r²SCAN predicts that H-type La₂Si₂O₇ [P1̄, No. 2] (under uniaxial strain of -1.5% in the [010] direction) has a longest Si bond length in the first coordination shell of 1.668 Å and an average lateral strain of 0.217 %.
r²SCAN+rVV10 predicts that Ag3 Br2 Cl6 Th1 [C2/m, No. 12] has an ε″ (interband, 0.5 eV) of 3.7, an ε″ (interband, 0.75 eV) of 2.2, an ε″ (interband, 1 eV) of 1.3, an ε″ (interband, 1.25 eV) of 1.1, an ε″ (interband, 1.5 eV) of 0.77 and an ε″ (interband, 2 eV) of 0.41.
r²SCAN0 predicts that GaAl2As3 [P3m1] has a theoretical minimum direct energy gap of 2.855 eV.
MACE-MPA-0+D3(BJ) (machine-learned potential) predicts that Sc2GaN3 [I4/mmm] (-1% biaxial strain in the (001) plane) has a ΔE vs. the undeformed cell of 2.310 meV atom⁻¹ and a mean in-plane stress σ_∥ (positive = tensile) of -3.523 GPa.